## CaSeO2 (space group P1), element: Se
r²SCAN, with a core hole results
average Se 3d5/2 binding energy (core-hole method): 56.19 eV
maximum Se 3d5/2 BE difference between sites: 5.88 eV